DFT results

r²SCAN gives L21 Zr₂TiAl a unit cell volume (Z = 4) of 322.1 Å³.
r²SCAN predicts that palladium gallium oxide (PdGa₂O₃) in #4 has a volume of the conventional unit cell of 822.2 Å³, a number of formula units Z of 12 and a volume per atom of 11.42 Å³.
DFT-LDA gives InGaAl3As5 in Imm2 a unit-cell volume of 464.4 Å³, a number of formula units Z of 2 and a volume per atom of 23.22 Å³.
r²SCAN gives Cs₃SeS₂ in #189 a cell volume (12 atoms) of 503.3 Å³.